Calculated properties

Ag3Mn [Imma] | DFT (r2SCAN) | cell volume V 269.9 Å³ | number of formula units Z 4 | volume per atom 16.87 Å³
Eu2Si5N8 [Pmn2_1] | PBE+U | cell volume (30 atoms) 371.1 Å³
BeHgS2 [Cm] | DFT-PBEsol | cell volume (Z = 4) 302.0 Å³
Hf3Fe4LuO12 [Cmcm] | r2SCAN+U | unit-cell volume (Z = 4) 840.0 Å³
AlB2-type vanadium diboride | DFT-PBEsol | unit cell volume (Z = 1) 22.99 Å³ | volume per atom 7.662 Å³
NaK7O4 [Imm2] | hybrid DFT (HSE06) | volume of the conventional unit cell 590.0 Å³ | number of formula units Z 2
CoNi3Si8 [Cmmm] | vdW-DF | unit-cell volume 335.6 Å³ | number of formula units Z 2 | volume per atom 13.98 Å³
rhombohedral tungsten disulfide | optPBE-vdW | cell volume (hexagonal axes) 170.1 Å³ | number of formula units Z 3